With DFT-r2SCAN, we obtain for ZnSnF4 (zinc tin fluoride) in C2/c a volume of the unit cell of 410.9 Å³ and a number of formula units Z of 4.
Calculations on Hg2CuBTe4 in I-4 with r2SCAN+rVV10 yield a volume of the unit cell (16 atoms) of 437.4 Å³.
Calculations on Y3Mg2TiS8 (yttrium magnesium titanium sulfide) in R-3m with DFT-r2SCAN yield a volume of the unit cell (hexagonal axes) of 985.7 Å³ and a number of formula units Z of 3.
With DFT-PBE, we obtain for Ba2TiNbO6 (barium titanium niobium oxide) in P4/mmm a volume of the unit cell of 136.2 Å³ and a number of formula units Z of 1.
With PET-OMat-S (machine-learned potential), we obtain for ScAg2 in I4/mmm a volume of the unit cell (6 atoms) of 113.9 Å³.
Calculations on FeNiPt2 intermetallic in P4/mmm with DFT-PBEsol yield a volume of the unit cell (4 atoms) of 52.69 Å³ and a volume per atom of 13.17 Å³.
Calculations on FeCuPdNi intermetallic in Pmm2 with EAM (force field) yield a volume of the unit cell of 150.1 Å³, a number of formula units Z of 3 and a volume per atom of 12.51 Å³.
Calculations on Sn2V2S7Se in P3m1 with r2SCAN+rVV10 yield a volume of the unit cell of 250.8 Å³ and a number of atoms in the cell of 12.
Calculations on Ba3Mo2O7 (barium molybdenum oxide) in I4/mmm with HSEsol yield a volume of the unit cell (24 atoms) of 343.9 Å³ and a volume per atom of 14.33 Å³.
With DFT-r2SCAN, we obtain for CaNi4Cu2 intermetallic in P4_2/mnm a volume of the unit cell of 188.0 Å³, a number of formula units Z of 2 and a volume per atom of 13.43 Å³.
Calculations on Ru3AlCo3 intermetallic in R3m with DFT-PBEsol (remark: not the ground state) yield a volume of the unit cell (hexagonal axes) of 257.5 Å³ and a number of formula units Z of 3.
Calculations on NiWO4 (nickel tungsten oxide) in C2/m with r2SCAN+U yield a volume of the unit cell of 594.7 Å³ and a number of atoms in the cell of 48.
Calculations on TaB4 in P63/mmc with DFT-r2SCAN yield a volume of the unit cell of 87.38 Å³ and a number of formula units Z of 2.
Calculations on Sn2As2O7 in P2_1/c with MACE-MPA-0 (machine-learned potential) yield a volume of the unit cell of 389.8 Å³ and a number of formula units Z of 2.
Calculations on palladosilicide (Pd2Si) with OFR2 yield a volume of the unit cell of 125.7 Å³ and a number of atoms in the cell of 9.
With rVV10, we obtain for SnSe (tin selenide) in P6_3mc a volume of the unit cell of 242.6 Å³ and a number of formula units Z of 4.
With SG4, we obtain for CaAu4Ag2 intermetallic in I4/mmm a volume of the unit cell of 265.0 Å³ and a number of atoms in the cell of 14.
Calculations on AgCu3Co2Bi2 intermetallic in R3m with DFT-PBEsol yield a volume of the unit cell (hexagonal axes) of 391.1 Å³, a number of formula units Z of 3 and a volume per atom of 16.30 Å³.
Calculations on fcc Ta with DFT-PBEsol yield a volume of the unit cell (4 atoms) of 72.85 Å³.
With PET-OMat-S (machine-learned potential), we obtain for CoAuSn2 intermetallic in P-3m1 a volume of the unit cell (4 atoms) of 79.47 Å³.
Calculations on wolframite NbInO4 with r2SCAN+D3 yield a volume of the unit cell of 144.0 Å³, a number of formula units Z of 2 and a volume per atom of 12.00 Å³.
With DFT-PBE, we obtain for CrSCl in I4_1md a volume of the unit cell of 489.6 Å³, a number of atoms in the cell of 24 and a volume per atom of 20.40 Å³.
With MACE-MPA-0 (machine-learned potential), we obtain for AcOCl in P4/nmm a volume of the unit cell of 131.1 Å³, a number of atoms in the cell of 6 and a volume per atom of 21.84 Å³.
With r2SCAN+rVV10, we obtain for C18H26Mo4N6O14 in P-1 a volume of the unit cell of 622.2 Å³, a number of formula units Z of 1 and a volume per atom of 9.150 Å³.